Simulation summary

With HSE06, we obtain for a nitrogen–nitrogen defect pair (Nᵢ–Nᵢ) in 4H-SiC [P6₃mc, No. 186] (remark: N_i can rearrange into a lower defect) an E_b for (Nᵢ–Nᵢ) (q = 0) formed from Nᵢ (q = 0) + Nᵢ (q = 0) (energy cost of separating the pair) of 2.42 eV and an E_b for (Nᵢ–Nᵢ) (q = -2) formed from Nᵢ (q = -1) + Nᵢ (q = -1) (energy cost of separating the pair) of 0.96 eV.

Calculations on a tantalum–aluminum defect pair (Ta_Hf–Al_Hf) in orthorhombic HfO₂ [Pca2₁, No. 29] with PBE0 (remark: some electrons of Al_Hf–Ta_Hf(-6) may be the host's own; Al_Hf–Ta_Hf(-6) may not be converged; some electrons of Ta_Hf(-5) may be the host's own; Ta_Hf(-5) may not be converged) yield an E_b for (Al_Hf–Ta_Hf) (q = -6) formed from Al_Hf (q = -1) + Ta_Hf (q = -5) (energy cost of separating the pair) of -0.29 eV.

Calculations on an oxygen–yttrium defect pair (Oᵢ–Y_Al) in sapphire (Al₂O₃) with r²SCAN yield an E_b for (Y_Al–Oᵢ) (q = +2) formed from Y_Al (q = +1) + Oᵢ (q = +1) (energy cost of separating the pair) of 0.34 eV, an E_b for (Y_Al–Oᵢ) (q = +1) formed from Y_Al (q = 0) + Oᵢ (q = +1) (energy cost of separating the pair) of 0.64 eV and an E_b for (Y_Al–Oᵢ) (q = 0) formed from Y_Al (q = 0) + Oᵢ (q = 0) (energy cost of separating the pair) of 0.59 eV.

With PBE0, we obtain for a silicon–hafnium defect pair (Si_N–Hf_Si) in beta-Si₃N₄ [P6₃/m, No. 176] (remark: some electrons of Hf_Si–Si_N(-3) may be the host's own; some electrons of Hf_Si(-2) may be the host's own) an E_b for (Hf_Si–Si_N) (q = -3) formed from Hf_Si (q = -2) + Si_N (q = -1) (energy cost of separating the pair) of -0.06 eV.

Calculations on a silicon–silicon defect pair (Si_Ge–Si_Ge) in α-Ge with r²SCAN yield an E_b for (Si_Ge–Si_Ge) (q = 0) formed from Si_Ge (q = 0) + Si_Ge (q = 0) (energy cost of separating the pair) of 0.00 eV.

Calculations on a tellurium–tin defect pair (Te_Si–Sn_Si) in Si-I with HSE06 yield an E_b for (Sn_Si–Te_Si) (q = +2) formed from Sn_Si (q = 0) + Te_Si (q = +2) (energy cost of separating the pair) of 0.18 eV, an E_b for (Sn_Si–Te_Si) (q = +1) formed from Sn_Si (q = 0) + Te_Si (q = +1) (energy cost of separating the pair) of 0.15 eV and an E_b for (Sn_Si–Te_Si) (q = 0) formed from Sn_Si (q = 0) + Te_Si (q = 0) (energy cost of separating the pair) of 0.13 eV.

With r²SCAN, we obtain for a silicon–beryllium defect pair (Si_In–Be_Ga) in CuAu-I ordered In₀.₅Ga₀.₅As (an ordered alloy) an E_b for (Be_Ga–Si_In) (q = 0) formed from Be_Ga (q = -1) + Si_In (q = +1) (energy cost of separating the pair) of 0.23 eV.

Calculations on a hydrogen–vacancy defect pair (Hᵢ–V_Sc) in cubic Sc₂O₃ with PBE0 (remark: the host may rearrange around v_Sc–H_i(+2); the host may rearrange around v_Sc(+1)) yield an E_b for (V_Sc–Hᵢ) (q = +2) formed from V_Sc (q = +1) + Hᵢ (q = +1) (energy cost of separating the pair) of 0.88 eV.

Calculations on a zinc–gallium defect pair (Zn_In–Ga_In) in bixbyite In₂O₃ with HSE06 (remark: the host may rearrange around Ga_In–Zn_In(+1); the host may rearrange around Zn_In(+1)) yield an E_b for Fermi level at the host's own trapped hole's level (energy cost of separating the pair) of -0.02 eV.

With r²SCAN, we obtain for a vacancy–nitrogen defect pair (V_Ga–N_O) in beta-Ga₂O₃ [C2/m, No. 12] (remark: N_O–v_Ga can rearrange into a lower defect; v_Ga can rearrange into a lower defect) an E_b for (N_O–V_Ga) (q = -3) formed from N_O (q = 0) + V_Ga (q = -3) (energy cost of separating the pair) of -0.17 eV.

Calculations on a magnesium–aluminum defect pair (Mg_Ti–Al_Ti) in rutile TiO₂ with HSE06 (remark: sensitive to the host's soft mode; the host may rearrange around Al_Ti–Mg_Ti(+1)) yield an E_b for (Al_Ti–Mg_Ti) (q = +1) formed from Al_Ti (q = +1) + Mg_Ti (q = 0) (energy cost of separating the pair) of 0.72 eV.

Calculations on an oxygen divacancy (V_O–V_O) in wurtzite ZnO [P6₃mc, No. 186] with HSE06 yield an E_b for (V_O–V_O) (q = +2) formed from V_O (q = 0) + V_O (q = +2) (energy cost of separating the pair) of 0.28 eV and an E_b for (V_O–V_O) (q = 0) formed from V_O (q = 0) + V_O (q = 0) (energy cost of separating the pair) of -0.05 eV.

Calculations on a magnesium–germanium defect pair (Mg_Zr–Ge_Zr) in monoclinic ZrO₂ with r²SCAN yield an E_b for (Ge_Zr–Mg_Zr) (q = -2) formed from Ge_Zr (q = 0) + Mg_Zr (q = -2) (energy cost of separating the pair) of 0.21 eV and an E_b for (Ge_Zr–Mg_Zr) (q = -4) formed from Ge_Zr (q = -2) + Mg_Zr (q = -2) (energy cost of separating the pair) of -0.37 eV.

With r²SCAN, we obtain for a lithium–gallium defect pair (Liᵢ–Ga_As) in cubic GaAs an E_b for (Ga_As–Liᵢ) (q = +1) formed from Ga_As (q = 0) + Liᵢ (q = +1) (energy cost of separating the pair) of 0.28 eV, an E_b for (Ga_As–Liᵢ) (q = 0) formed from Ga_As (q = -1) + Liᵢ (q = +1) (energy cost of separating the pair) of 0.55 eV and an E_b for (Ga_As–Liᵢ) (q = -1) formed from Ga_As (q = -2) + Liᵢ (q = +1) (energy cost of separating the pair) of 0.85 eV.

With r²SCAN, we obtain for Br on Te's site next to a vacancy of Cd in zinc-blende CdTe [F-43m] an E_b for (Br_Te–V_Cd) (q = -1) formed from Br_Te (q = +1) + V_Cd (q = -2) (energy cost of separating the pair) of 0.95 eV.

Calculations on a titanium–hafnium defect pair (Ti_Al–Hf_Al) in wurtzite AlN [P6₃mc, No. 186] with r²SCAN yield an E_b for (Hf_Al–Ti_Al) (q = +2) formed from Hf_Al (q = +1) + Ti_Al (q = +1) (energy cost of separating the pair) of -0.50 eV, an E_b for (Hf_Al–Ti_Al) (q = +1) formed from Hf_Al (q = +1) + Ti_Al (q = 0) (energy cost of separating the pair) of 0.27 eV, an E_b for (Hf_Al–Ti_Al) (q = 0) formed from Hf_Al (q = 0) + Ti_Al (q = 0) (energy cost of separating the pair) of 1.06 eV and an E_b for (Hf_Al–Ti_Al) (q = -1) formed from Hf_Al (q = 0) + Ti_Al (q = -1) (energy cost of separating the pair) of 1.07 eV.

Calculations on Al on Si's site next to Al on Si's site in Si2N2O [Cmc21] with HSE06 yield an E_b for (Al_Si–Al_Si) (q = +1) formed from Al_Si (q = 0) + Al_Si (q = +1) (energy cost of separating the pair) of 0.25 eV, an E_b for (Al_Si–Al_Si) (q = 0) formed from Al_Si (q = 0) + Al_Si (q = 0) (energy cost of separating the pair) of 0.29 eV, an E_b for (Al_Si–Al_Si) (q = -1) formed from Al_Si (q = -1) + Al_Si (q = 0) (energy cost of separating the pair) of 0.34 eV and an E_b for (Al_Si–Al_Si) (q = -2) formed from Al_Si (q = -1) + Al_Si (q = -1) (energy cost of separating the pair) of -0.89 eV.

With r²SCAN, we obtain for a vacancy–oxygen defect pair (V_Ga–O_N) in wurtzite GaN [P6₃mc, No. 186] an E_b for (O_N–V_Ga) (q = +1) formed from O_N (q = +1) + V_Ga (q = 0) (energy cost of separating the pair) of 0.95 eV, an E_b for (O_N–V_Ga) (q = 0) formed from O_N (q = +1) + V_Ga (q = -1) (energy cost of separating the pair) of 1.70 eV, an E_b for (O_N–V_Ga) (q = -1) formed from O_N (q = +1) + V_Ga (q = -2) (energy cost of separating the pair) of 2.07 eV and an E_b for (O_N–V_Ga) (q = -2) formed from O_N (q = +1) + V_Ga (q = -3) (energy cost of separating the pair) of 2.46 eV.

Calculations on a magnesium–gallium defect pair (Mg_Hf–Ga_Hf) in ordered Hf₀.₅Zr₀.₅O₂ [Pc, No. 7] (an ordered alloy) with r²SCAN (remark: the host may rearrange around Ga_Hf–Mg_Hf(+1); the host may rearrange around Mg_Hf(+1); a lower state of Mg_Hf(+1) may be missing) yield an E_b for (Ga_Hf–Mg_Hf) (q = +1) formed from Ga_Hf (q = 0) + Mg_Hf (q = +1) (energy cost of separating the pair) of 0.83 eV.

Calculations on Al on Ge's site next to N on O's site in alpha-quartz GeO2 [P3121] with r²SCAN yield an E_b for (Al_Ge–N_O) (q = +1) formed from Al_Ge (q = 0) + N_O (q = +1) (energy cost of separating the pair) of 1.48 eV, an E_b for (Al_Ge–N_O) (q = 0) formed from Al_Ge (q = 0) + N_O (q = 0) (energy cost of separating the pair) of 0.87 eV, an E_b for (Al_Ge–N_O) (q = -1) formed from Al_Ge (q = -1) + N_O (q = 0) (energy cost of separating the pair) of -0.36 eV and an E_b for (Al_Ge–N_O) (q = -2) formed from Al_Ge (q = -1) + N_O (q = -1) (energy cost of separating the pair) of -1.22 eV.

With r²SCAN, we obtain for a tin–gallium defect pair (Sn_Ge–Ga_Si) in zinc blende Si₀.₅Ge₀.₅ (an ordered alloy) (remark: Sn_Ge(0) can rearrange into a lower defect) an E_b for (Ga_Si–Sn_Ge) (q = -1) formed from Ga_Si (q = -1) + Sn_Ge (q = 0) (energy cost of separating the pair) of -0.08 eV.

Calculations on a silicon–silicon defect pair (Si_Hf–Si_Hf) in zircon-type HfSiO₄ with r²SCAN (remark: the host may rearrange around Si_Hf(+2)) yield an E_b for (Si_Hf–Si_Hf) (q = +3) formed from Si_Hf (q = +1) + Si_Hf (q = +2) (energy cost of separating the pair) of 1.13 eV.

With HSE06, we obtain for a vacancy–fluorine defect pair (V_O–F_O) in zircon (ZrSiO₄) an E_b for p-type limit, E_F = E_v (energy cost of separating the pair) of 0.32 eV, an E_b for E_F = E_v + E_g/2 (energy cost of separating the pair) of 0.32 eV and an E_b for neutral defects (energy cost of separating the pair) of 0.69 eV.

Calculations on an oxygen–carbon defect pair (O_N–C_B) in zinc blende BN with HSE06 yield an E_b for p-type limit, E_F = E_v (energy cost of separating the pair) of -1.57 eV, an E_b for E_F = E_v + E_g/2 (energy cost of separating the pair) of -0.53 eV and an E_b for neutral defects (energy cost of separating the pair) of 3.12 eV.